## Mn2CoNi [P4/mmm]
MACE-MPA-0 (machine-learned potential) results
cell volume V: 49.07 Å³
number of atoms in the cell: 4

## TlSb2AsTe2 [P-3m1, No. 164]
r2SCAN+rVV10 results
cell volume V (6 atoms): 179.1 Å³

## CaMnCl4 [P2/m, No. 10]
r2SCAN+U+rVV10 results
cell volume V: 150.7 Å³
number of formula units Z: 1

## Zr2CH2 [P-3m1]
optB86b-vdW results
cell volume V (5 atoms): 53.15 Å³

## rocksalt indium arsenide [Fm-3m, No. 225]
revTPSS results
cell volume V: 181.6 Å³
number of atoms in the cell: 8

## Hf2TiN3 [Immm, No. 71]
PET-MAD-S 1.6 (machine-learned potential) results
cell volume V: 132.0 Å³
number of atoms in the cell: 12

## LuCoIrGe2 [I-4m2, No. 119]
PET-OMat-S (machine-learned potential) results
cell volume V (Z = 2): 165.9 Å³
volume per atom: 16.59 Å³

## FeB-type titanium monosilicide [Pnma, No. 62]
PET-MAD-S 1.6 (machine-learned potential) results
cell volume V: 118.6 Å³
number of formula units Z: 4

## CrTaO4 (chromium tantalate) [I41md, No. 109]
r2SCAN+U results
cell volume V: 261.6 Å³
number of formula units Z: 4

## Ni3AuSn2 [P-3m1, No. 164]
MACE-MPA-0 (machine-learned potential) results
cell volume V (6 atoms): 90.97 Å³

## Sr5As2OS [P4/mmm, No. 123]
r2SCAN+rVV10 results
cell volume V: 250.9 Å³
number of atoms in the cell: 9

## HgCd4S2Se3 [R3m, No. 160]
r²SCAN results
cell volume V (hexagonal axes): 826.8 Å³
number of atoms in the cell: 30

## NaZn2GaSe4 [I-42m, No. 121]
r2SCAN+rVV10 results
cell volume V: 389.0 Å³
number of atoms in the cell: 16

## CuSnS3 [P21/m, No. 11]
rev-vdW-DF2 results
cell volume V (10 atoms): 224.5 Å³

## Cu6Au3Be2Zn4 [Immm, No. 71]
r²SCAN results
cell volume V: 383.7 Å³
number of atoms in the cell: 30

## Nb8Mn12Be3Zn [P2/m, No. 10]
PBEsol results
cell volume V (Z = 1): 300.0 Å³

## GeSiO4 [P2/c, No. 13]
MACE-MPA-0 (machine-learned potential) results
cell volume V: 104.2 Å³
number of formula units Z: 2

## Li3IrO3 [Immm, No. 71]
r²SCAN results
cell volume V: 136.5 Å³
number of atoms in the cell: 14

## Hf3GeO8 [I-42m, No. 121]
r²SCAN results
cell volume V (Z = 2): 259.4 Å³
volume per atom: 10.81 Å³

## Na3VS2Se2 [Fmm2, No. 42]
PBEsol results
cell volume V (32 atoms): 724.9 Å³

## K2PtC2 [P-3m1]
PET-OMat-S (machine-learned potential) results
cell volume V (5 atoms): 122.9 Å³

## RhNi2Al3 [P4/mmm]
LDA results
cell volume V: 71.73 Å³
number of formula units Z: 1
volume per atom: 11.95 Å³

## Sr2HfTiO6 [Amm2, No. 38]
SevenNet-l3i5 (machine-learned potential) results
cell volume V: 269.0 Å³
number of formula units Z: 2

## LaTiTaO6 [P-31c, No. 163]
PBEsol results
cell volume V (18 atoms): 239.9 Å³

## CdCSe3 [R-3c]
PBEsol results
cell volume V (hexagonal axes, 30 atoms): 686.1 Å³

## BaCuSF (barium copper sulfur fluoride) [P4/nmm, No. 129]
r²SCAN results
cell volume V (8 atoms): 151.9 Å³
volume per atom: 18.99 Å³

## Ruddlesden-Popper SrSm2Al2O7
r²SCAN results
cell volume V (Z = 2): 274.3 Å³

## ZrSn3S6Te2 [P3m1, No. 156]
r2SCAN+D3(BJ) results
cell volume V: 300.4 Å³
number of formula units Z: 1

## LuAgMo2O8 [P-3m1, No. 164]
r²SCAN results
cell volume V (12 atoms): 196.7 Å³

## tetragonal Mo2B [I4/mcm]
PBEsol results
cell volume V (Z = 4): 143.6 Å³
volume per atom: 11.96 Å³

## Ga4NP3 [P3m1, No. 156]
PBEsol results
cell volume V (8 atoms): 142.6 Å³
volume per atom: 17.82 Å³

## NbTiSi4 [Amm2, No. 38]
r²SCAN results
cell volume V (Z = 2): 174.2 Å³
volume per atom: 14.52 Å³